Simulation summary

crystal; space group; case; method; thermopower at 300 K for electron doping of 10²⁰ cm⁻³ in the DOS scattering model [uV/K]; S (p = 10²⁰ cm⁻³, T = 300 K, τ⁻¹ ∝ DOS) [uV/K]
ZrAuIn; #216; temperature: 300, doping: 20; scattering in proportion to the density of states in r²SCAN with spin-orbit coupling; -94; 181